Ti2AgCd [#99] / r2SCAN / magnetic moment per formula unit: 0.00 μB
Cd3Si13P12Cl10 [#143] / r2SCAN+rVV10 / magnetic moment per formula unit: 0.00 μB
VNbO4 [#119] / PBE (remark: another spin order may be lower) / magnetic moment: 1.85 μB per formula unit
Eu4NiPtCu2Al8 [#8] / HSE06 (remark: another spin order may be lower) / magnetic moment: 29.37 μB/formula unit
InGa3Se6 [#4] / r2SCAN+rVV10 / magnetic moment: 0.00 μB/formula unit
RuCo [#221] / LDA (remark: another spin order may be lower) / magnetic moment: 1.51 μB per formula unit
Ba3Ti3O6(BO3)2 [#189] / HSE06 / magnetic moment: 0.00 μB/formula unit
Na2Mn(SO4)F2 [#11] / r2SCAN / net magnetic moment: 0.00 μB per formula unit
LaH3 [Pm-3m] / HSE06 / net magnetic moment: 0.00 μB per formula unit
Ba3FeTa2O9 [#164] / optB88-vdW (remark: other calculations of this phase find no net moment) / total spin moment: 4.00 μB per formula unit
gamma2′-AuCd / PBE / magnetic moment: 0.00 μB/formula unit
In2CrAlO6 [#146] / PBEsol / total spin moment: 3.0 μB per formula unit